First-principles data

* GaAlP₂ (space group P3m1), neutral P vacancy (V(P)) (next to 3 Al and 1 Ga), 36-atom cell: r²SCAN mean outward shift of the defect site's first shell of neighbours -0.155 Å, largest shift of a host atom 0.165 Å